Simulation summary

Formula; Space group; Theory; Result
Ce2N2S; P-3m1; hybrid DFT (HSE06); unit-cell volume (Z = 1) 86.73 Å³
Fr3H2Br; P-3m1; r2SCAN+rVV10; cell volume V (Z = 1) 229.2 Å³